Within r2SCAN+rVV10, monoclinic Cs₄Ge₂S₇ (space group C2/c) is found to have a cell volume per atom of 32.5 Å³/atom. orthorhombic ScCdTlF₆ (space group Imma) was studied in DFT-r2SCAN, where its Sc NQCC (absolute value) equals 8.75 MHz and its position of the highest-frequency peak in the scandium NQR spectrum equals 1.73 MHz. amorphous Al₂Ti₂O₇ on GaN was studied in dielectric-dependent PBE0 (remark: a learned potential made the glass), where its calculated dielectric film band gap (Eg) equals 5.57 eV. magnesiochromite (Cr₂MgO₄) was studied in DFT-r2SCAN, where its paramagnetic Curie–Weiss temperature equals -196 K. As measured, it has a Curie-Weiss temperature of -400 K. monoclinic Ra₄SbBr₄ (space group C2/m) was studied in r2SCAN+rVV10, where its ε2 at 0.5 eV excluding the intraband (Drude) term equals 2.5, its ε2 at 0.75 eV excluding the intraband (Drude) term equals 2.3, its ε2 at 1 eV excluding the intraband (Drude) term equals 1.8, its ε2 at 1.25 eV excluding the intraband (Drude) term equals 2.2, its ε2 at 1.5 eV excluding the intraband (Drude) term equals 1.3 and its ε2 at 2 eV excluding the intraband (Drude) term equals 0.98. Within r2SCAN+U, cubic Mn₃Cr₄CmO₁₂ (space group Im3̄) is found to have a principal EFG component Vzz at the Mn site of 9.77 ×10²¹ V/m², an asymmetry parameter of the electric field gradient at Mn of 0.33, a Mn NQCC (absolute value) of 78.0 MHz, a position of the highest-frequency peak in the manganese NQR spectrum of 22.9 MHz, a principal EFG component Vzz at the Cr site of -0.84 ×10²¹ V/m² and an asymmetry parameter of the electric field gradient at Cr of 0.00. tetragonal Ga₂PdIr (space group P4/mmm) was studied in DFT-r2SCAN, where its DOS at the Fermi level equals 0.26 per eV per atom. Conduction electrons in tetragonal AlSrGeF (space group P4/nmm) was studied in HSE06+SOC, where its thermopower S with 1e+18 carriers/cm³ at 600 K equals 50 μV/K and its thermopower S with 1e+19 carriers/cm³ at 600 K equals 46 μV/K.